Computed values

Q: What does r²SCAN+rVV10 give for amorphous SiAlON (32.1 at.% Si, 8.5 at.% Al, 23.7 at.% O and 35.6 at.% N) (remark: a learned potential made the glass; this method failed its lab check; its conductivities tend to be low)?
A: The vibrational thermal conductivity at 100 K in the Allen–Feldman model is 0.480 W/(m K), the vibrational thermal conductivity at 150 K in the Allen–Feldman model is 0.765 W/(m K), the vibrational thermal conductivity at 200 K in the Allen–Feldman model is 0.983 W/(m K), the vibrational thermal conductivity at 250 K in the Allen–Feldman model is 1.15 W/(m K), the vibrational thermal conductivity at 400 K in the Allen–Feldman model is 1.44 W/(m K) and the vibrational thermal conductivity at 500 K in the Allen–Feldman model is 1.54 W/(m K).

Task: estimate the r²SCAN+rVV10 result for amorphous Te-Ge-In (40 at.% Ge and 17 at.% In, balance Te) (remark: a learned potential made the glass; this method failed its lab check; its conductivities tend to be low).
Answer: vibrational thermal conductivity at 100 K in the Allen–Feldman model 0.165 W/(m K), vibrational thermal conductivity at 150 K in the Allen–Feldman model 0.173 W/(m K), vibrational thermal conductivity at 200 K in the Allen–Feldman model 0.176 W/(m K), vibrational thermal conductivity at 250 K in the Allen–Feldman model 0.178 W/(m K), vibrational thermal conductivity at 400 K in the Allen–Feldman model 0.180 W/(m K) and vibrational thermal conductivity at 500 K in the Allen–Feldman model 0.180 W/(m K)

Task: estimate the r²SCAN+rVV10 result for amorphous hafnium yttrium lanthanum aluminum oxide (Hf0.43Y0.37La0.15Al0.05O1.715) (remark: a learned potential made the glass; this method failed its lab check; its conductivities tend to be low).
Answer: vibrational thermal conductivity at 600 K in the Allen–Feldman model 0.918 W/(m K)

Q: What does r²SCAN+rVV10 give for amorphous SiAlON (31.5 at.% Si, 8.4 at.% Al, 29.5 at.% O and 30.7 at.% N) (remark: a learned potential made the glass; this method failed its lab check; its conductivities tend to be low)?
A: The vibrational thermal conductivity at 600 K in the Allen–Feldman model is 1.53 W/(m K).

Task: estimate the r²SCAN+rVV10 result for amorphous S-Sb-Se-Ge (31 at.% Sb, 25 at.% Se and 11 at.% Ge, balance S) (remark: a learned potential made the glass; this method failed its lab check; its conductivities tend to be low).
Answer: vibrational thermal conductivity at 600 K in the Allen–Feldman model 0.168 W/(m K)

Task: estimate the r²SCAN+rVV10 result for melt-quenched amorphous Al₂O₃–MgO–HfO₂ (53.8 mol% Al₂O₃, 36.9 mol% MgO, 9.2 mol% HfO₂) (remark: a learned potential made the glass; this method failed its lab check; its conductivities tend to be low).
Answer: vibrational thermal conductivity at 100 K in the Allen–Feldman model 0.530 W/(m K), vibrational thermal conductivity at 150 K in the Allen–Feldman model 0.842 W/(m K), vibrational thermal conductivity at 200 K in the Allen–Feldman model 1.08 W/(m K), vibrational thermal conductivity at 250 K in the Allen–Feldman model 1.25 W/(m K), vibrational thermal conductivity at 400 K in the Allen–Feldman model 1.54 W/(m K) and vibrational thermal conductivity at 500 K in the Allen–Feldman model 1.63 W/(m K)

Task: estimate the r²SCAN+rVV10 result for amorphous titanium hafnium lanthanum oxide (Ti0.5Hf0.25La0.25O1.875) (remark: a learned potential made the glass; this method failed its lab check; its conductivities tend to be low).
Answer: vibrational thermal conductivity at 600 K in the Allen–Feldman model 1.00 W/(m K)

Q: What does r²SCAN+rVV10 give for amorphous SiAlZrON (22.9 at.% Si, 11.6 at.% Al, 4.3 at.% Zr, 40.4 at.% O and 20.8 at.% N) (remark: a learned potential made the glass; this method failed its lab check; its conductivities tend to be low)?
A: The vibrational thermal conductivity at 100 K in the Allen–Feldman model is 0.444 W/(m K), the vibrational thermal conductivity at 150 K in the Allen–Feldman model is 0.671 W/(m K), the vibrational thermal conductivity at 200 K in the Allen–Feldman model is 0.840 W/(m K), the vibrational thermal conductivity at 250 K in the Allen–Feldman model is 0.966 W/(m K), the vibrational thermal conductivity at 400 K in the Allen–Feldman model is 1.19 W/(m K) and the vibrational thermal conductivity at 500 K in the Allen–Feldman model is 1.26 W/(m K).

Task: estimate the r²SCAN+rVV10 result for amorphous Se-Ge-Te (11 at.% Ge and 8 at.% Te, balance Se) (remark: a learned potential made the glass; this method failed its lab check; its conductivities tend to be low).
Answer: vibrational thermal conductivity at 600 K in the Allen–Feldman model 0.133 W/(m K)

Task: estimate the r²SCAN+rVV10 result for amorphous Zn53In47 oxide (remark: a learned potential made the glass; this method failed its lab check; its conductivities tend to be low).
Answer: vibrational thermal conductivity at 600 K in the Allen–Feldman model 0.870 W/(m K)

Q: What does r²SCAN+rVV10 give for amorphous S-Se-Ge (24 at.% Se and 18 at.% Ge, balance S) (remark: a learned potential made the glass; this method failed its lab check; its conductivities tend to be low)?
A: The vibrational thermal conductivity at 100 K in the Allen–Feldman model is 0.125 W/(m K), the vibrational thermal conductivity at 150 K in the Allen–Feldman model is 0.135 W/(m K), the vibrational thermal conductivity at 200 K in the Allen–Feldman model is 0.139 W/(m K), the vibrational thermal conductivity at 250 K in the Allen–Feldman model is 0.142 W/(m K), the vibrational thermal conductivity at 400 K in the Allen–Feldman model is 0.145 W/(m K) and the vibrational thermal conductivity at 500 K in the Allen–Feldman model is 0.146 W/(m K).

Task: estimate the r²SCAN+rVV10 result for amorphous Si-N-O-H (13 at.% N, 9 at.% O and 8 at.% H, balance Si, 2.172 g/cc) (remark: a learned potential made the glass; this method failed its lab check; its conductivities tend to be low).
Answer: vibrational thermal conductivity at 600 K in the Allen–Feldman model 0.664 W/(m K)

Q: What does r²SCAN+rVV10 give for amorphous tantalum niobium aluminum oxide (Ta0.68Nb0.18Al0.14O2.36) (remark: a learned potential made the glass; this method failed its lab check; its conductivities tend to be low)?
A: The vibrational thermal conductivity at 100 K in the Allen–Feldman model is 0.364 W/(m K), the vibrational thermal conductivity at 150 K in the Allen–Feldman model is 0.496 W/(m K), the vibrational thermal conductivity at 200 K in the Allen–Feldman model is 0.591 W/(m K), the vibrational thermal conductivity at 250 K in the Allen–Feldman model is 0.661 W/(m K), the vibrational thermal conductivity at 400 K in the Allen–Feldman model is 0.782 W/(m K) and the vibrational thermal conductivity at 500 K in the Allen–Feldman model is 0.822 W/(m K).

Q: What does r²SCAN+rVV10 give for amorphous HfSrYON (20.7 at.% Hf, 15.5 at.% Sr, 3.6 at.% Y, 56 at.% O and 4.2 at.% N) (remark: a learned potential made the glass; this method failed its lab check; its conductivities tend to be low)?
A: The vibrational thermal conductivity at 100 K in the Allen–Feldman model is 0.386 W/(m K), the vibrational thermal conductivity at 150 K in the Allen–Feldman model is 0.505 W/(m K), the vibrational thermal conductivity at 200 K in the Allen–Feldman model is 0.589 W/(m K), the vibrational thermal conductivity at 250 K in the Allen–Feldman model is 0.648 W/(m K), the vibrational thermal conductivity at 400 K in the Allen–Feldman model is 0.736 W/(m K) and the vibrational thermal conductivity at 500 K in the Allen–Feldman model is 0.763 W/(m K).

Q: What does r²SCAN+rVV10 give for amorphous Se-Te-Sb-Ge (22 at.% Te, 19 at.% Sb and 16 at.% Ge, balance Se) (remark: a learned potential made the glass; this method failed its lab check; its conductivities tend to be low)?
A: The vibrational thermal conductivity at 600 K in the Allen–Feldman model is 0.140 W/(m K).

Q: What does r²SCAN+rVV10 give for amorphous Sn28Ga27In27Zn18 oxide (remark: a learned potential made the glass; this method failed its lab check; its conductivities tend to be low)?
A: The vibrational thermal conductivity at 600 K in the Allen–Feldman model is 0.890 W/(m K).

Task: estimate the r²SCAN+rVV10 result for amorphous Ge-Ti-O (cation ratio Ge:Ti = 61:39) (remark: a learned potential made the glass; this method failed its lab check; its conductivities tend to be low).
Answer: vibrational thermal conductivity at 600 K in the Allen–Feldman model 0.861 W/(m K)

Task: estimate the r²SCAN+rVV10 result for amorphous AlPO4 (remark: a learned potential made the glass; this method failed its lab check; its conductivities tend to be low).
Answer: vibrational thermal conductivity at 600 K in the Allen–Feldman model 0.983 W/(m K)

Task: estimate the r²SCAN+rVV10 result for amorphous tantalum lanthanum oxide (Ta0.62La0.38O2.12) (remark: a learned potential made the glass; this method failed its lab check; its conductivities tend to be low).
Answer: vibrational thermal conductivity at 600 K in the Allen–Feldman model 0.792 W/(m K)

Q: What does r²SCAN+rVV10 give for amorphous aluminum silicon zirconium oxide (Al0.7Si0.25Zr0.05O1.65) (remark: a learned potential made the glass; this method failed its lab check; its conductivities tend to be low)?
A: The vibrational thermal conductivity at 100 K in the Allen–Feldman model is 0.491 W/(m K), the vibrational thermal conductivity at 150 K in the Allen–Feldman model is 0.750 W/(m K), the vibrational thermal conductivity at 200 K in the Allen–Feldman model is 0.946 W/(m K), the vibrational thermal conductivity at 250 K in the Allen–Feldman model is 1.09 W/(m K), the vibrational thermal conductivity at 400 K in the Allen–Feldman model is 1.33 W/(m K) and the vibrational thermal conductivity at 500 K in the Allen–Feldman model is 1.41 W/(m K).

Q: What does r²SCAN+rVV10 give for amorphous Si0.441B0.103N0.456:H (32 at.% H, 2.419 g/cc) (remark: a learned potential made the glass; this method failed its lab check; its conductivities tend to be low)?
A: The vibrational thermal conductivity at 100 K in the Allen–Feldman model is 0.376 W/(m K), the vibrational thermal conductivity at 150 K in the Allen–Feldman model is 0.566 W/(m K), the vibrational thermal conductivity at 200 K in the Allen–Feldman model is 0.708 W/(m K), the vibrational thermal conductivity at 250 K in the Allen–Feldman model is 0.816 W/(m K), the vibrational thermal conductivity at 400 K in the Allen–Feldman model is 1.02 W/(m K) and the vibrational thermal conductivity at 500 K in the Allen–Feldman model is 1.09 W/(m K).

Q: What does r²SCAN+rVV10 give for amorphous Hf-Nb-O (cation ratio Hf:Nb = 84:16) (remark: a learned potential made the glass; this method failed its lab check; its conductivities tend to be low)?
A: The vibrational thermal conductivity at 600 K in the Allen–Feldman model is 1.02 W/(m K).

Q: What does r²SCAN+rVV10 give for amorphous Ti-Si-O (cation ratio Ti:Si = 61:39) (remark: a learned potential made the glass; this method failed its lab check; its conductivities tend to be low)?
A: The vibrational thermal conductivity at 600 K in the Allen–Feldman model is 1.16 W/(m K).

Q: What does r²SCAN+rVV10 give for amorphous Hf-Y-O (cation ratio Hf:Y = 88:12) (remark: a learned potential made the glass; this method failed its lab check; its conductivities tend to be low)?
A: The vibrational thermal conductivity at 100 K in the Allen–Feldman model is 0.414 W/(m K), the vibrational thermal conductivity at 150 K in the Allen–Feldman model is 0.573 W/(m K), the vibrational thermal conductivity at 200 K in the Allen–Feldman model is 0.693 W/(m K), the vibrational thermal conductivity at 250 K in the Allen–Feldman model is 0.780 W/(m K), the vibrational thermal conductivity at 400 K in the Allen–Feldman model is 0.920 W/(m K) and the vibrational thermal conductivity at 500 K in the Allen–Feldman model is 0.964 W/(m K).

Q: What does r²SCAN+rVV10 give for amorphous zirconium silicon aluminum oxide (Zr0.72Si0.21Al0.07O1.965) (remark: a learned potential made the glass; this method failed its lab check; its conductivities tend to be low)?
A: The vibrational thermal conductivity at 100 K in the Allen–Feldman model is 0.462 W/(m K), the vibrational thermal conductivity at 150 K in the Allen–Feldman model is 0.656 W/(m K), the vibrational thermal conductivity at 200 K in the Allen–Feldman model is 0.794 W/(m K), the vibrational thermal conductivity at 250 K in the Allen–Feldman model is 0.892 W/(m K), the vibrational thermal conductivity at 400 K in the Allen–Feldman model is 1.05 W/(m K) and the vibrational thermal conductivity at 500 K in the Allen–Feldman model is 1.10 W/(m K).

Q: What does r²SCAN+rVV10 give for amorphous aluminum magnesium silicon oxide (Al0.5Mg0.4Si0.1O1.35) (remark: a learned potential made the glass; this method failed its lab check; its conductivities tend to be low)?
A: The vibrational thermal conductivity at 100 K in the Allen–Feldman model is 0.591 W/(m K), the vibrational thermal conductivity at 150 K in the Allen–Feldman model is 0.905 W/(m K), the vibrational thermal conductivity at 200 K in the Allen–Feldman model is 1.13 W/(m K), the vibrational thermal conductivity at 250 K in the Allen–Feldman model is 1.29 W/(m K), the vibrational thermal conductivity at 400 K in the Allen–Feldman model is 1.55 W/(m K) and the vibrational thermal conductivity at 500 K in the Allen–Feldman model is 1.63 W/(m K).

Q: What does r²SCAN+rVV10 give for amorphous Hf67Zr33 oxynitride with 14% N (remark: a learned potential made the glass; this method failed its lab check; its conductivities tend to be low)?
A: The vibrational thermal conductivity at 600 K in the Allen–Feldman model is 1.02 W/(m K).

Q: What does r²SCAN+rVV10 give for amorphous Hf95La5 oxide (remark: a learned potential made the glass; this method failed its lab check; its conductivities tend to be low)?
A: The vibrational thermal conductivity at 600 K in the Allen–Feldman model is 0.979 W/(m K).

Task: estimate the r²SCAN+rVV10 result for amorphous Hf73Al27 oxide (remark: a learned potential made the glass; this method failed its lab check; its conductivities tend to be low).
Answer: vibrational thermal conductivity at 100 K in the Allen–Feldman model 0.379 W/(m K), vibrational thermal conductivity at 150 K in the Allen–Feldman model 0.538 W/(m K), vibrational thermal conductivity at 200 K in the Allen–Feldman model 0.664 W/(m K), vibrational thermal conductivity at 250 K in the Allen–Feldman model 0.759 W/(m K), vibrational thermal conductivity at 400 K in the Allen–Feldman model 0.917 W/(m K) and vibrational thermal conductivity at 500 K in the Allen–Feldman model 0.968 W/(m K)

Task: estimate the r²SCAN+rVV10 result for amorphous Zr58Ta30Nb12 oxide (remark: a learned potential made the glass; this method failed its lab check; its conductivities tend to be low).
Answer: vibrational thermal conductivity at 100 K in the Allen–Feldman model 0.427 W/(m K), vibrational thermal conductivity at 150 K in the Allen–Feldman model 0.602 W/(m K), vibrational thermal conductivity at 200 K in the Allen–Feldman model 0.730 W/(m K), vibrational thermal conductivity at 250 K in the Allen–Feldman model 0.823 W/(m K), vibrational thermal conductivity at 400 K in the Allen–Feldman model 0.974 W/(m K) and vibrational thermal conductivity at 500 K in the Allen–Feldman model 1.02 W/(m K)

Q: What does r²SCAN+rVV10 give for amorphous ITO (In:Sn = 95:5) (remark: a learned potential made the glass; this method failed its lab check; its conductivities tend to be low)?
A: The vibrational thermal conductivity at 600 K in the Allen–Feldman model is 0.909 W/(m K).

Task: estimate the r²SCAN+rVV10 result for amorphous Si68B17La15 oxide (remark: a learned potential made the glass; this method failed its lab check; its conductivities tend to be low).
Answer: vibrational thermal conductivity at 100 K in the Allen–Feldman model 0.362 W/(m K), vibrational thermal conductivity at 150 K in the Allen–Feldman model 0.485 W/(m K), vibrational thermal conductivity at 200 K in the Allen–Feldman model 0.571 W/(m K), vibrational thermal conductivity at 250 K in the Allen–Feldman model 0.635 W/(m K), vibrational thermal conductivity at 400 K in the Allen–Feldman model 0.751 W/(m K) and vibrational thermal conductivity at 500 K in the Allen–Feldman model 0.795 W/(m K)